Computed values

Formula, Symmetry, Method, Remark, Result
CuAu-I ordered InGaAs₂, -, r2SCAN, -, unit-cell volume 102.2 Å³; number of formula units Z 1
rock-salt SnS, Fm-3m, PBEsol, -, volume of the conventional unit cell (8 atoms) 189.2 Å³
YLaCo₂Si₂, P4mm, PBEsol, -, conventional cell volume (Z = 1) 108.4 Å³
La₂SnI₂, P3̄m1, r2SCAN, -, cell volume V 210.6 Å³; number of formula units Z 1; volume per atom 42.12 Å³
ZnInHfN₃, P6₃mc, r2SCAN, -, volume of the unit cell 158.2 Å³; number of atoms in the cell 12; volume per atom 13.18 Å³
Gd₂Cu₆P₅, I4/mmm, r2SCAN, -, volume of the unit cell (26 atoms) 398.6 Å³
MgNa₂SnSe₄, I4̄, PET-OMat-S (machine-learned potential), doubtful: it relaxed to a cell whose proportions differ from the given one's by over 8%, unit cell volume 493.3 Å³; number of atoms in the cell 16
In₅N₂Sb₃, Imm2, PBEsol, -, conventional cell volume (20 atoms) 459.4 Å³